Computed values

According to r2SCAN+rVV10, monoclinic Pb$_2$HgSnBr$_8$ (space group P2/m, No. 10) has an E$_f$ of -0.81 eV atom⁻¹.
According to HSE06 hybrid DFT, Cr3Si-type Nb$_3$Rh (remark: doubtful: it includes the strain energy of another functional's geometry) has an E$_f$ of -0.41 eV atom⁻¹.
According to r2SCAN meta-GGA, Ba2EuNbO6 (space group C2/c) (at 300 K) has a third-order anharmonic force in classically sampled thermal configurations as a percent of the harmonic force of 16, a 100 × τ$_{4ph}$⁻¹/τ$_{total}$⁻¹ for heat-carrying modes of 19 and a percentage contribution of tunneling to thermal conductivity of 35.
According to HISS, monoclinic P$_2$S$_3$ (diphosphorus trisulfide) (space group P2$_1$/c, No. 14) (lattice parameters set to As$_2$S$_3$ values) has a computed lowest direct bandgap of 3.525 eV.
According to HSE06 hybrid DFT, the neutral strontium vacancy in cubic Sr$_3$InO (space group Pm$\bar{3}$m, No. 221) (40 atoms/cell) has a DOS within ~0.4 eV of E$_F$ of 0.575 states/eV per atom.
At the r2SCAN meta-GGA level, trigonal AgZnAl (space group P3m1, No. 156) shows a shortest Zn–Zn bond length of 2.64 angstrom, a nearest-neighbour Ag–Zn distance of 2.75 angstrom and a nearest-neighbour Ag–Al distance of 2.77 angstrom.
According to r2SCAN meta-GGA, rhombohedral Y$_4$RuPd$_2$ (space group R$\bar{3}$m, No. 166) has a K$_0$ of 79 GPa.
According to r2SCAN+U, orthorhombic LiMnVO$_4$ (space group Cmcm, No. 63) has a maximum phonon frequency of 925 cm⁻¹, a highest Γ-point LO phonon wavenumber of 925 cm⁻¹, a phonon band centre of 381 cm⁻¹, a Debye temperature from the first moment of the phonon density of states of 731 K, a largest gap in the vibrational density of states (VDOS) of 188 cm⁻¹ and an energy of zero-point lattice vibrations of 70.9 meV/atom.
At the PET-MAD-S 1.6 (machine-learned potential) level, rhombohedral Na$_2$MgHgF$_6$ (space group R3, No. 146) (R3 atomic arrangement with 77% mixed pairs) shows a Voigt–Reuss–Hill shear modulus of 22.06 GPa, a Young's modulus (Voigt–Reuss–Hill average) of 59.22 GPa, an elastic modulus C$_{11}$ of 99.14 GPa, an elastic modulus C$_{12}$ of 54.53 GPa, an elastic modulus C$_{13}$ of 47.11 GPa and an elastic modulus C$_{33}$ of 75.38 GPa.
At the r2SCAN meta-GGA level, cubic Nb$_6$PtSb (space group Pm$\bar{3}$, No. 200) shows a magnetic polarization J of 0.13 T and a spin polarisation at the Fermi level of -3 %.
At the r2SCAN+U level, szmikite (MnSO$_4$·H$_2$O) shows a D$_{calc}$ of 2.91 g/cm3 and a ΔE vs. competing phases of -17 meV/atom. In experiments on it, the density is 2.95 g/cm³ (szmikite).
At the r2SCAN meta-GGA level, 2H-tantalum disulphide (space group P6$_3$/mmc, No. 194) (+3% axial strain in the [1$\bar{1}$00] direction) shows a DOS within ~0.2 eV of E$_F$ of 0.784 states/eV per atom.
According to r2SCAN with HSE06 band edges, the titanium vacancy in defect spinel Zn$_2$Ti$_3$O$_8$ has a (+4/+3) transition level above the valence band of 0.13 eV and a (+4/+3) transition level below the conduction band of 4.29 eV.
At the r2SCAN meta-GGA level, tetragonal Ag$_6$ZnSb (space group P4/mmm, No. 123) shows an orbital-resolved DOS at E$_F$ for Ag 4d (eV⁻¹ per Ag atom) of 0.049, an orbital-resolved DOS at E$_F$ for Zn 3d (eV⁻¹ per Zn atom) of 0.004, an orbital-resolved DOS at E$_F$ for Sb 5s (eV⁻¹ per Sb atom) of 0.058 and an orbital-resolved DOS at E$_F$ for Sb 5p (eV⁻¹ per Sb atom) of 0.65.
At the r2SCAN shifted to the HSE06 gap level, monoclinic Li$_2$NpGeSe$_4$ (space group P2/m, No. 10) shows an index of refraction at 589 nm approximately perpendicular to the bc-plane of 3.04, a refractive index n for 589 nm light polarised at 4° to the c axis of 3.40 and a n (E ∥ b, λ = 589 nm) of 3.39.
According to r2SCAN+rVV10 shifted to the HSE06 gap, orthorhombic K$_2$SrCdSb$_2$ (space group Pmc2$_1$, No. 26) has a computed absorption onset relative to the band gap of 0.12 eV, a direct-transition absorption onset at α = 10 × 10⁴ cm⁻¹ of 2.12 eV, a direct-transition absorption coefficient α(589 nm) of 9.7 per μm and an ideal solar cell efficiency η (thickness L = 0.5 μm, direct absorption) of 26.0 %.
At the r2SCAN + SOC level, monoclinic BiMgO$_3$ (space group P2$_1$/c, No. 14) shows an intrinsic carrier conc. (T = 900 K) of 3e+16 cm⁻³.
According to HSE06+BSE, tetragonal Cs$_2$PbF$_2$Cl$_2$ (space group I4/mmm, No. 139) has a binding energy of the lowest Q = 0 exciton of 0.703 eV, an E$_X$ (lowest bright state) of 3.744 eV and a 589 nm refractive index with excitonic contributions included of 1.904.
At the HSE06+D3(BJ) level, hexagonal Ti$_3$Se$_4$Te$_2$ (space group P$\bar{6}$m2, No. 187) (lattice parameters set to Mo$_3$Se$_4$Te$_2$ values) shows a computed electronic band gap of 0.00 eV.
At the r2SCAN + SOC level, Rb2TaSCl5 (space group I4mm) shows a r²SCAN bandgap including SOC of 2.46 eV.
According to r2SCAN meta-GGA, thiospinel CuV$_2$S$_4$ has a n(Cu 3d) per atom summed over filled states of 9.6, a centre of gravity of the occupied Cu 3d states with respect to the Fermi energy of -2.50 eV, a n(V 3d) per atom summed over filled states of 3.6, a centre of gravity of the occupied V 3d states with respect to the Fermi energy of -2.44 eV, a n(S 3p) per atom summed over filled states of 4.7 and a centre of gravity of the occupied S 3p states with respect to the Fermi energy of -3.78 eV.
At the r2SCAN meta-GGA level, orthorhombic Sr$_2$PtZn$_3$ (space group Fmmm, No. 69) shows a n(Pt 5d) per atom summed over filled states of 9.5, a centre of gravity of the occupied Pt 5d states with respect to the Fermi energy of -2.87 eV, a n(Zn 3d) per atom summed over filled states of 10 and a centre of gravity of the occupied Zn 3d states with respect to the Fermi energy of -7.43 eV.
At the r2SCAN+rVV10 level, monoclinic C$_{13}$H$_8$ClNO$_4$ (space group Cc, No. 9) shows an electron effective mass m* of 7.20 mₑ.
At the r2SCAN meta-GGA level, tetragonal La$_2$ScPd$_3$Ga$_4$ (space group P$\bar{4}$m2, No. 115) shows an ε$_1$ at 633 nm of -9.0 and an imaginary part of the dielectric function at 633 nm of 14.
At the r2SCAN+rVV10 level, a (100)-oriented monoclinic NaAs surface (space group P2$_1$/c, No. 14) shows an E$_{vac}$ − E$_{VBM}$ of 3.27 eV.
At the r2SCAN+rVV10 shifted to the HSE06 gap level, orthorhombic C$_3$H$_7$NO$_7$Zn (space group P2$_1$2$_1$2$_1$, No. 19) shows a direct-transition absorption onset at α = 1 × 10⁴ cm⁻¹ of 6.52 eV, a computed absorption onset relative to the band gap of 0.21 eV, a direct-transition absorption onset at α = 10 × 10⁴ cm⁻¹ of 7.39 eV, a direct-transition absorption coefficient α(589 nm) of 0.00 per μm and an ideal solar cell efficiency η (thickness L = 0.5 μm, direct absorption) of 0.0 %.
At the DFT (PBEsol) level, rhombohedral InGa$_2$Zn (space group R$\bar{3}$m, No. 166) (lattice parameters set to InGa$_2$Al values) shows a DOS within ~0.2 eV of E$_F$ of 0.401 states/eV per atom, a ⟨v$_F$⟩ of 12.92 10⁵ m/s, an orientationally averaged unscreened plasma frequency of 10.79 eV, an in-plane Drude plasma frequency of 10.80 eV, a Drude plasma energy ħω_p along the c axis of 10.79 eV and a (ρλ)_avg over directions of 6.402 10⁻¹⁶ Ω m².
At the r2SCAN meta-GGA level, Ca3Mg2Ni7 (space group R-3m) shows a shortest Ni–Ni bond length of 2.45 angstrom, a nearest-neighbour Mg–Ni distance of 2.56 angstrom, a nearest-neighbour Ca–Ni distance of 2.90 angstrom and a nearest-neighbour Ca–Mg distance of 3.00 angstrom.
At the r2SCAN meta-GGA level, orthorhombic Zr$_3$Ga$_4$ (space group Cmcm, No. 63) shows an average partial charge on zirconium by Bader partitioning of 1.32 e and an average partial charge on gallium by Bader partitioning of -0.99 e.
At the r2SCAN+rVV10 with HSE06 band edges level, Pm-3m BaZrO3(110) on Fm-3m BaF2(110) shows a barrier height for holes going from BaZrO$_3$ to BaF$_2$ of 1.66 eV and a barrier height for electrons going from BaF$_2$ to BaZrO$_3$ of -2.49 eV.
At the r2SCAN meta-GGA level, ScMoMn4 (space group F-43m) shows a volume scaling exponent of the magnetic moment of 1.30 and a bulk modulus of 88.6 GPa.
According to r2SCAN meta-GGA, the neutral tin vacancy in hexagonal Y$_3$CuSnS$_7$ (space group P6$_3$, No. 173) (Sn-rich regime) has a change in total magnetization of 0.0 μ_B.